{"compound": "La2O2(O2)", "space_group": "P-1", "method": "r²SCAN, of the electrons alone, at long wavelengths", "birefringence": 0.132, "refractive index": 1.908}
{"compound": "TbAgTe₂", "space_group": "P4̄2₁m, #113", "method": "r²SCANh, of the electrons alone, at long wavelengths", "birefringence": 0.131, "refractive index": 3.000}
{"compound": "SrLaMgRuO₆", "space_group": "Pc, #7", "method": "HSE06, on the structure from r²SCAN, of the electrons alone, at long wavelengths", "birefringence": 0.023, "refractive index": 2.206}
{"compound": "NbCoSn", "space_group": "F4̄3m, #216", "method": "r²SCAN, of the electrons alone, at long wavelengths", "birefringence": 0.000, "refractive index": 4.686}